Calculated properties

[r2SCAN meta-GGA] tetragonal Ti2TaRu intermetallic [P4/mmm, tetragonal]: average QTAIM atomic volume of Ti = 10.3 Å3, average QTAIM atomic volume of Ta = 22.4 Å3, average QTAIM atomic volume of Ru = 20.7 Å3
[r2SCAN meta-GGA] rhombohedral Co5Be3GeSi [R3m, rhombohedral]: mean atomic volume = 9.5 Å3/atom
[r2SCAN meta-GGA] hexagonal tungsten rhenium carbide (WReC) [P63mc, hexagonal]: formation energy per atom = 0.01 eV per atom
[DFT (PBEsol)] orthorhombic lutetium palladium boride (Lu2Pd5B4) [Fmmm, orthorhombic]: D(E) averaged from about 0.4 eV below to about 0.4 eV above EF = 0.502 states/eV per atom